NbW4 (C2/m), (110) surface, 4.2 Å film by DFT-r2SCAN -> E_surf 3.5 J/m²
CuAl3PN5 (I-42m), (110) surface by r²SCAN+rVV10 -> E_surf 2.6 J/m²
Cu3SbS4 (Pmn21), (010) surface, ending in Cu2S2 over S by DFT-r2SCAN -> E_surf 0.3 J/m²
SrAuP (100) (Immm), 6.4 Å film by DFT-HSE06 (remark: doubtful: it includes the strain energy of another functional's geometry) -> E_surf 0.9 J/m²